formula & symmetry & method & result \\
\hline
CsSbCl6 (cesium hexachloroantimonate) & R-3 & r²SCAN & unit-cell volume (hexagonal axes, Z = 3) 739.4 Å³ \\
rutile rhodium dioxide & - & PBEsol & unit-cell volume 61.41 Å³; number of atoms in the cell 6 \\